DFT results

Calculations on the (210) surface of LiMn2Ga (Fm-3m) with DFT (r2SCAN) yield a surface formation energy of 1.4 J m-2.
Calculations on the (130) surface of Ti3IrN (Cmcm) with DFT (PBEsol) yield a surface formation energy of 2.2 J m-2.
Calculations on the (110) surface of TiV2O4 (Fd-3m) with r²SCAN+U yield a surface formation energy of 1.8 J m-2.
With DFT (r2SCAN), we obtain for the (311) surface of ScAuSi (F-43m) (remark: may be polar) a surface formation energy of 1.6 J m-2.
Calculations on the (100) surface of gamma-SeO2 with r²SCAN+rVV10 yield a surface formation energy of 0.6 J m-2.
Calculations on the (010) surface of NaBaAg (Cmcm) with DFT (r2SCAN) yield a surface formation energy of 0.3 J m-2.
With DFT (r2SCAN), we obtain for the (110) surface of BiPO4 (Pnma) a surface formation energy of 0.7 J m-2.
Calculations on the (0001) surface of KSc2AsS2 (P-3m1) with r²SCAN+rVV10 yield a surface formation energy of 0.8 J m-2.
Calculations on the (001) surface of ordered AlSb0.5As0.5 (I-42d) (terminated by half a plane of Al over SbAs) with r²SCAN+rVV10 yield a surface formation energy of 1.1 J m-2.
Calculations on the (10-1) surface of AgBi5S8 (C2/m) with DFT (r2SCAN) yield a surface formation energy of 0.3 J m-2.
With DFT (r2SCAN), we obtain for the (0001) surface of Hf2ZrN4 (R-3m) a surface formation energy of 0.9 J m-2.
With DFT (r2SCAN), we obtain for the (010) surface of Mg2Rh3Sn (Cmmm) a surface formation energy of 1.8 J m-2.
Calculations on the (11-20) surface of Cu3AsS3 (R3c) with r²SCAN+rVV10 yield a surface formation energy of 0.6 J m-2.
With r²SCAN+rVV10, we obtain for the (01-15) surface of delafossite AgInO2 a surface formation energy of 1.2 J m-2.
With DFT (r2SCAN), we obtain for the (0001) surface of LiMgB3C3 (P6_322) a surface formation energy of 1.4 J m-2.
Calculations on the (201) surface of In3SbTe3 (Cm) with r²SCAN+rVV10 yield a surface formation energy of 0.4 J m-2.
Calculations on the (100) surface of La4Sn2O (I4/mmm) (t_film = 7.2 Å) with DFT (r2SCAN) yield a surface formation energy of 0.9 J m-2.
Calculations on the (01-11) surface of 1T-NiTe2 (P-3m1) (terminated by Te over Ni) with r²SCAN+rVV10 yield a surface formation energy of 0.6 J m-2.
With DFT (r2SCAN), we obtain for the (112) surface of CoIr3 (I4/mmm) a surface formation energy of 2.4 J m-2.
Calculations on the (110) surface of Y2IrGe6 (Cmce) with DFT (r2SCAN) yield a surface formation energy of 1.2 J m-2.
With DFT (r2SCAN), we obtain for the (101) surface of CsTlBa2V2O8 (P2_1) a surface formation energy of 0.5 J m-2.
With r²SCAN+rVV10, we obtain for the (111) surface of GdTe (Fm-3m) (ending in half a plane of Gd over Te) a surface formation energy of 1.1 J m-2.
With r²SCAN+SOC, we obtain for the (110) surface of AuBi (Fm-3m) (10.3 Å film) a surface formation energy of 0.6 J m-2.
Calculations on the (100) surface of TaIr5 (Cmmm) (t_film = 5.8 Å) with BLYP (remark: doubtful: it includes the strain energy of another functional's geometry) yield a surface formation energy of 2.8 J m-2.